DFT results

Pd2AuCuSn4 (space group P-3m1, No. 164); mBEEF; cell volume 159.1 Å³; number of formula units Z 1
Pb3C2Ge (space group P3m1, No. 156); MACE-MPA-0 (machine-learned potential); cell volume 273.3 Å³; number of atoms in the cell 12
Ag2CaPbCl6 (space group R3, No. 146); vdW-DF3-opt1; unit-cell volume (hexagonal axes, 30 atoms) 777.1 Å³
Tl2TeI6 (space group P21/c); vdW-DF-cx; conventional cell volume 703.4 Å³; number of atoms in the cell 18
WMo3S2Se6 (space group Cm); PBE+D3(BJ); volume of the unit cell 460.8 Å³; number of atoms in the cell 24
MgYAg2 (space group P4/mmm, No. 123); r2SCAN+SOC; volume of the unit cell 84.31 Å³; number of atoms in the cell 4
FrCoCl3 (space group P6_3/mmc, No. 194); r2SCAN+U+rVV10; cell volume 273.1 Å³; number of atoms in the cell 10; volume per atom 27.31 Å³
HfZrTaSe6 (space group Cm); r2SCAN+D3(BJ); unit cell volume 433.6 Å³; number of formula units Z 2; volume per atom 24.09 Å³
Pt (space group R-3m, No. 166); HSE06; volume of the unit cell (hexagonal axes) 137.1 Å³; number of atoms in the cell 9
Sc2Zr3Ni4 (space group P2_1/c, No. 14); r2SCAN; cell volume 314.8 Å³; number of formula units Z 2
MnNi5 (space group Cmmm, No. 65); PET-OMat-S (machine-learned potential); cell volume (12 atoms) 133.3 Å³
BaSb (space group P63/mmc); r2SCAN; unit cell volume 176.5 Å³; number of atoms in the cell 4
Hg6SeSTe4 (space group Cm, No. 8); optB88-vdW; unit-cell volume (Z = 2) 810.3 Å³; volume per atom 33.76 Å³
Mg2SnGeO6 (space group C2/m); PBEsol; unit cell volume 201.2 Å³; number of formula units Z 2
Mg3Hf3Ir3In2Ga (space group Imm2, No. 44); PET-OMAD-S (machine-learned potential); cell volume V 409.5 Å³; number of formula units Z 2
ZrGeO4 (space group Cmmm); LDA; cell volume (Z = 2) 129.8 Å³
melilite-type Sr2ZnSi2O7; r2SCAN; volume of the unit cell (Z = 2) 331.0 Å³; volume per atom 13.79 Å³
SnCu (space group R-3m); BEEF-vdW; volume of the unit cell (hexagonal axes, Z = 3) 119.0 Å³; volume per atom 19.83 Å³
Sr2AuP (space group R-3m); HSE06; unit cell volume (hexagonal axes, 12 atoms) 387.0 Å³; volume per atom 32.25 Å³
YbMo6S8 (space group R-3); r2SCAN; volume of the unit cell (hexagonal axes) 825.8 Å³; number of atoms in the cell 45; volume per atom 18.35 Å³
Ba2SrHg3 (space group P-3m1); LDA; unit cell volume 188.2 Å³; number of formula units Z 1; volume per atom 31.36 Å³
PbTi3O7 (space group P2_1/m, No. 11); r2SCAN; volume of the unit cell 267.7 Å³; number of atoms in the cell 22
Ga2AlB3N6 (space group P-6, No. 174); PBE+D3(BJ); unit-cell volume (Z = 1) 142.3 Å³
CaPTe3 (space group P21/c); r2SCAN+rVV10; volume of the conventional unit cell 614.0 Å³; number of atoms in the cell 20
rock salt PbSe (space group Fm-3m, No. 225); LDA; unit-cell volume 219.8 Å³; number of formula units Z 4; volume per atom 27.48 Å³
Pt3Fe (space group P4/mmm, No. 123); MEAM (force field); unit cell volume 56.80 Å³; number of atoms in the cell 4; volume per atom 14.20 Å³
Pd6CuAu2Zn3 (space group Cmmm, No. 65); vdW-DF3-opt1; unit cell volume 347.3 Å³; number of atoms in the cell 24
CaTa2O6 (space group Pnma, No. 62); r2SCAN+D4; volume of the conventional unit cell (36 atoms) 443.5 Å³
Li4Mn8Fe3AlO16 (space group Pmmm, No. 47); r2SCAN+U; volume of the conventional unit cell 314.6 Å³; number of atoms in the cell 32
Fr2CuF5 (space group P4/mmm); PBEsol (remark: doubtful); volume of the unit cell (Z = 1) 174.2 Å³
GaAl4As5 (space group I-4, No. 82); GFN1-xTB (tight binding); cell volume V 442.8 Å³; number of atoms in the cell 20
LuWN3 (space group P2_1/m, No. 11); r2SCAN; volume of the conventional unit cell 146.9 Å³; number of formula units Z 2; volume per atom 14.69 Å³